DFT results

CaScMg7Sn [#38] | r2SCAN meta-GGA | volume of the conventional unit cell (40 atoms): 974.8 Å³ | volume per atom: 24.37 Å³
SnSi5 [#155] | r2SCAN meta-GGA | volume of the conventional unit cell (hexagonal axes, Z = 6): 795.0 Å³
Gd3In [Pm-3m] | r2SCAN meta-GGA | volume of the conventional unit cell: 116.7 Å³ | number of formula units Z: 1
KCuTiN2 [#115] | DFT (PBEsol) | volume of the conventional unit cell: 77.81 Å³ | number of atoms in the cell: 5
YMgPt2P2 [#194] | r2SCAN meta-GGA | volume of the conventional unit cell (Z = 2): 210.7 Å³
C14H18Ag2Cl4N2 [#12] | HSE06+D3 | volume of the conventional unit cell: 923.2 Å³ | number of atoms in the cell: 80
LiCo5Al6 [#164] | r2SCAN meta-GGA | volume of the conventional unit cell (12 atoms): 138.2 Å³
SrAgP [P63/mmc] | r2SCAN meta-GGA | volume of the conventional unit cell: 140.0 Å³ | number of atoms in the cell: 6 | volume per atom: 23.33 Å³
KPrS2 [#166] | r2SCAN meta-GGA | volume of the conventional unit cell (hexagonal axes, Z = 3): 335.4 Å³
Te17Se12 [#1] | r2SCAN+rVV10 | volume of the conventional unit cell: 1010 Å³ | number of formula units Z: 1 | volume per atom: 34.82 Å³
Cd5HgS2Se4 [#1] | Stillinger-Weber (force field) | volume of the conventional unit cell (Z = 1): 321.2 Å³ | volume per atom: 26.76 Å³
BaZnPF [#129] | HSE06 hybrid DFT | volume of the conventional unit cell: 164.2 Å³ | number of formula units Z: 2 | volume per atom: 20.53 Å³